At the r²SCAN+rVV10 level, K₂Cu₂ThTe₄ (C2/m, no. 12) shows an energy above hull of 7 meV/atom, a cohesive energy of 3.94 eV/atom, a density of 5.74 g/cm³ and a formation energy with spin-orbit coupling of -0.997 eV/atom.
At the r²SCAN level, AcMg₂VN₄ (Pmn2₁, no. 31) shows an energy above hull of 0.0 meV/atom, a cohesive energy of 5.08 eV/atom, a density of 5.50 g/cm³ and a formation energy with spin-orbit coupling of -1.232 eV/atom.
Experiment gives PbTe5O11 (monoclinic) a density of 6.3 g/cm³. At the r²SCAN level, PbTe₅O₁₁ (C2/c, no. 15) shows an energy above hull of 1 meV/atom, a cohesive energy of 3.78 eV/atom, a density of 6.17 g/cm³ and a formation energy with spin-orbit coupling of -1.073 eV/atom.
According to r²SCAN, RbHoP₄O₁₂ (P2₁/c, no. 14) (remark: 4f levels left out) has an energy above hull of 0.0 meV/atom and a density of 3.94 g/cm³.
At the r²SCAN+U level, CsNaNpBr6 (P-31c) shows an energy above hull of 20 meV/atom and a density of 3.73 g/cm³.
At the r²SCAN+rVV10 level, Ba₂BePuS₅ (Cmc2₁, no. 36) shows an energy above hull of 45 meV/atom, a cohesive energy of 5.00 eV/atom, a density of 5.02 g/cm³ and a formation energy with spin-orbit coupling of -1.964 eV/atom.
At the r²SCAN+U level, Cu₂CoGaO₄ (P-3m1, no. 164) shows an energy above hull of 21 meV/atom and a density of 6.41 g/cm³.
At the r²SCAN level, 6H-LiBa₃Ir₂O₉ shows an energy above hull of 0.0 meV/atom, a cohesive energy of 5.17 eV/atom, a density of 7.58 g/cm³ and a formation energy with spin-orbit coupling of -2.015 eV/atom.
According to r²SCAN+rVV10, CsSrDyCl6 (P312) (remark: 4f levels left out) has an energy above hull of 64 meV/atom and a density of 3.01 g/cm³.
According to r²SCAN+rVV10, trigonal HfMo₂O₈ (P-31c, no. 163) has an energy above hull of 22 meV/atom, a cohesive energy of 6.33 eV/atom, a density of 4.96 g/cm³ and a formation energy with spin-orbit coupling of -2.556 eV/atom.
According to r²SCAN+rVV10, C₁₁H₁₁N₃ (C2, no. 5) has an energy above hull of 181 meV/atom, a cohesive energy of 5.01 eV/atom and a density of 1.36 g/cm³.
At the r²SCAN+rVV10 level, CsRb₂InAs₂ (Ibam, no. 72) shows an energy above hull of 27 meV/atom, a cohesive energy of 2.45 eV/atom and a density of 4.17 g/cm³.
At the r²SCAN+rVV10 level, C₁₀H₉Cl₂N₃O₅ (P-1, no. 2) shows an energy above hull of 270 meV/atom, a cohesive energy of 4.87 eV/atom and a density of 1.85 g/cm³.
According to r²SCAN+rVV10, CsAt₂F (P4/mmm, no. 123) has an energy above hull of 30 meV/atom, a density of 6.03 g/cm³ and a formation energy with spin-orbit coupling of -1.401 eV/atom.
At the r²SCAN+rVV10 level, RbTiCl₅ (Imm2, no. 44) shows an energy above hull of 107 meV/atom, a cohesive energy of 3.74 eV/atom and a density of 2.12 g/cm³.
According to r²SCAN, Na₂BiInS₄ (P2/m, no. 10) has an energy above hull of 18 meV/atom, a cohesive energy of 3.31 eV/atom, a density of 4.59 g/cm³ and a formation energy with spin-orbit coupling of -0.928 eV/atom.
At the r²SCAN+rVV10 level, CaPaCl₆ (C2/m, no. 12) shows an energy above hull of 39 meV/atom, a cohesive energy of 4.57 eV/atom, a density of 3.39 g/cm³ and a formation energy with spin-orbit coupling of -2.448 eV/atom.
According to r²SCAN, hilgardite-type Pb₂B₅O₉I has an energy above hull of 4 meV/atom, a cohesive energy of 5.98 eV/atom, a density of 5.52 g/cm³ and a formation energy with spin-orbit coupling of -2.206 eV/atom.
At the r²SCAN level, Cs₃NaMg₂Pb₂ (Pm, no. 6) shows an energy above hull of 46 meV/atom, a cohesive energy of 1.72 eV/atom, a density of 3.98 g/cm³ and a formation energy with spin-orbit coupling of -0.221 eV/atom.
As measured, Te2Br (Pnma) has a density of 5.61 g/cm³ (single crystal, observed density, direct density measurement). As measured, Te2Br (phase not stated) has a formation enthalpy of -48.22 kJ/mol (298.15 K, e.m.f.). At the r²SCAN+rVV10 level, Te₂Br (Pnma, no. 62) shows an energy above hull of 0.0 meV/atom, a cohesive energy of 2.35 eV/atom, a density of 5.56 g/cm³ and a formation energy with spin-orbit coupling of -0.183 eV/atom.
At the r²SCAN+U+rVV10 level, Li₃Tl₃CrBr₈ (C2/m, no. 12) shows an energy above hull of 49 meV/atom, a density of 5.24 g/cm³ and a formation energy with spin-orbit coupling of -1.189 eV/atom.
As measured, Si (diamond structure, Fd-3m) has a cohesive energy of 4.63 eV per atom. As measured, Si (phase not stated) has a density of 2.33 g/cm³ (77 K). At the r²SCAN level, type-II clathrate Si shows an energy above hull of 82 meV/atom, a cohesive energy of 4.59 eV/atom and a density of 2.00 g/cm³.
According to r²SCAN, Zr₂ON₂ (P1, no. 1) has an energy above hull of 0.0 meV/atom, a cohesive energy of 7.16 eV/atom and a density of 5.76 g/cm³.
At the r²SCAN+U level, Sr₄CoSbO₈ (Cmmm, no. 65) shows an energy above hull of 0.0 meV/atom, a density of 5.55 g/cm³ and a formation energy with spin-orbit coupling of -2.544 eV/atom.
According to r²SCAN+rVV10, C₇H₁₂Li₂O₁₁S (P-1, no. 2) has an energy above hull of 97 meV/atom, a cohesive energy of 4.62 eV/atom and a density of 1.83 g/cm³.
At the r²SCAN level, Cs₄SrPb₃F₁₂ (Im-3m, no. 229) shows an energy above hull of 16 meV/atom, a cohesive energy of 4.11 eV/atom, a density of 5.45 g/cm³ and a formation energy with spin-orbit coupling of -2.883 eV/atom.
According to r²SCAN+rVV10, Cs₃OAt (P6₃/mmc, no. 194) has an energy above hull of 0.0 meV/atom, a density of 5.15 g/cm³ and a formation energy with spin-orbit coupling of -1.393 eV/atom.
According to r²SCAN, RbCeNbO5 (C2/c) has an energy above hull of 91 meV/atom, a cohesive energy of 6.18 eV/atom and a density of 4.49 g/cm³.
According to r²SCAN+rVV10, C₁₀H₉NO₃ (P-1, no. 2) has an energy above hull of 195 meV/atom, a cohesive energy of 5.13 eV/atom and a density of 1.52 g/cm³.
At the r²SCAN+rVV10 level, Cs2CeGdS4 (P-3m1) shows an energy above hull of 5 meV/atom, a cohesive energy of 4.94 eV/atom and a density of 4.74 g/cm³.
Measurements on Rb2TiF6 (P-3m1) find a density of 3.6 g/cm³. At the r²SCAN level, cubic Rb2TiF6 (Fm-3m) shows an energy above hull of 19 meV/atom, a cohesive energy of 4.79 eV/atom and a density of 3.51 g/cm³.
According to r²SCAN+rVV10, C₂₆H₃₆N₂O₆P₂ (P-1, no. 2) has an energy above hull of 155 meV/atom, a cohesive energy of 4.73 eV/atom and a density of 1.40 g/cm³.